{"compound": "TmZn2", "space_group": "Imma", "method": "r2SCAN", "distance to the convex hull [meV/atom]": 0.0, "DOS at the Fermi level [per eV per atom]": 0.46, "bare Sommerfeld coefficient [mJ/(mol K²)]": 3.24, "crystal density [g/cm^3]": 8.81}
{"compound": "In5RhTi", "space_group": "P4/mmm, tetragonal", "method": "r2SCAN", "distance to the convex hull [meV/atom]": 74, "atomization energy per atom [eV atom⁻¹]": 3.43, "DOS at the Fermi level [per eV per atom]": 0.49, "bare Sommerfeld coefficient [mJ/(mol K²)]": 8.12, "crystal density [g/cm^3]": 8.20}
{"compound": "HgPd", "space_group": "P213, cubic", "method": "r2SCAN", "distance to the convex hull [meV/atom]": 74, "atomization energy per atom [eV atom⁻¹]": 2.43, "DOS at the Fermi level [per eV per atom]": 0.41, "bare Sommerfeld coefficient [mJ/(mol K²)]": 1.94, "crystal density [g/cm^3]": 14.08, "formation energy E_f calculated with spin–orbit coupling (SOC) [eV atom⁻¹]": -0.180, "measured": "HgPd (P4/mmm): formation enthalpy = -11.3 kcal/mol; HgPd (potarite, tetragonal, P4/mmm): density = 15.09 g/cm³ (from X-ray cell)"}
{"compound": "Ga4Pd2NiLa", "space_group": "R-3m, rhombohedral", "method": "r2SCAN", "distance to the convex hull [meV/atom]": 94, "atomization energy per atom [eV atom⁻¹]": 4.14, "DOS at the Fermi level [per eV per atom]": 0.47, "bare Sommerfeld coefficient [mJ/(mol K²)]": 8.88, "crystal density [g/cm^3]": 8.23}
{"compound": "ZnMnB", "space_group": "Cmcm, orthorhombic", "method": "r2SCAN", "distance to the convex hull [meV/atom]": 93, "atomization energy per atom [eV atom⁻¹]": 3.85, "DOS at the Fermi level [per eV per atom]": 0.35, "bare Sommerfeld coefficient [mJ/(mol K²)]": 2.46, "crystal density [g/cm^3]": 6.86}
{"compound": "Bi2PdHo5", "space_group": "Pnma, orthorhombic", "method": "r²SCAN+rVV10", "distance to the convex hull [meV/atom]": 0.0, "DOS at the Fermi level [per eV per atom]": 0.54, "bare Sommerfeld coefficient [mJ/(mol K²)]": 10.16, "crystal density [g/cm^3]": 10.34, "total mag. moment w/o 4f contribution [μB per formula unit]": 1.01, "formation energy E_f calculated with spin–orbit coupling (SOC) [eV atom⁻¹]": -0.809}
{"compound": "ScPt4", "space_group": "Imma", "method": "r2SCAN", "distance to the convex hull [meV/atom]": 56, "atomization energy per atom [eV atom⁻¹]": 6.20, "DOS at the Fermi level [per eV per atom]": 0.61, "bare Sommerfeld coefficient [mJ/(mol K²)]": 7.15, "crystal density [g/cm^3]": 17.13, "formation energy E_f calculated with spin–orbit coupling (SOC) [eV atom⁻¹]": -0.815}
{"compound": "PtPd2Sr6", "space_group": "Pnnm, orthorhombic", "method": "r2SCAN", "distance to the convex hull [meV/atom]": 40, "atomization energy per atom [eV atom⁻¹]": 3.25, "DOS at the Fermi level [per eV per atom]": 0.40, "bare Sommerfeld coefficient [mJ/(mol K²)]": 8.37, "crystal density [g/cm^3]": 4.44, "formation energy E_f calculated with spin–orbit coupling (SOC) [eV atom⁻¹]": -0.492}